Simulation summary

formula & space group & case & method & result \\
\hline
CuGa5O8 & F-43m & - & r²SCAN & zz component of the Cu electric-field-gradient tensor in its principal axis system 0.00 ×10²¹ V/m² \\
PtK2Te2 & #71 & antimony dopant on a tellurium site & r2SCAN, against HSE06's band edges & dopant acceptor ionisation energy from the valence-band edge 1.11 eV; deepest defect level measured from the nearest band edge 0.42 eV \\
LiClO2 & #138 & - & r2SCAN+rVV10 & slope of E_g versus pressure -21.6 meV/GPa; theoretical dE_g/d ln V 0.50 eV; theoretical logarithmic volume derivative of the minimum direct bandgap 0.50 eV; bulk modulus (K) 23.2 GPa \\
PtRhMnTi & #216 & - & r²SCAN & 3d-projected electron count per Ti site in the occupied bands 2.8; DOS-weighted average of E − E_F over occupied Ti 3d states -2.93 eV; 3d-projected electron count per Mn site in the occupied bands 5.5; DOS-weighted average of E − E_F over occupied Mn 3d states -3.42 eV; 4d-projected electron count per Rh site in the occupied bands 8.4; DOS-weighted average of E − E_F over occupied Rh 4d states -3.19 eV \\
FeOF & #62 & - & HSE06 & theoretical minimum direct energy gap 4.01 eV \\
PtZnO3 & #148 & - & r²SCAN & first moment of the normalized zinc partial phonon density of states 170 cm⁻¹; first moment of the normalized platinum partial phonon density of states 202 cm⁻¹; first moment of the normalized oxygen partial phonon density of states 488 cm⁻¹ \\
NbFe3Ba3Si2O14 & #150 & evaluated at temperature T = 300 K & r2SCAN+U & median free path of the heat carriers 24 nm; median v_g of heat-carrying phonons 2.5 km s⁻¹; median lifetime of heat-carrying phonons 7.7 ps \\
MgGd2BaO5 & #127 & - & r²SCAN & formation energy per atom -3.25 eV per atom \\